Pu2RuPt3Si4 (space group P-4m2) was studied in r2SCAN, where its highest NQR transition frequency for Ru equals 12.8 MHz. CaCu3Ni4O12 (space group Im-3) was studied in r2SCAN+U, where its highest NQR transition frequency for O equals 2.86 MHz. Ra2YPuO6 (space group Fm-3m) was studied in r2SCAN+U, where its highest NQR transition frequency for O equals 0.209 MHz. Within r2SCAN+rVV10, elpasolite Cs2LiLuCl6 is found to have a highest NQR transition frequency for Cl of 5.09 MHz.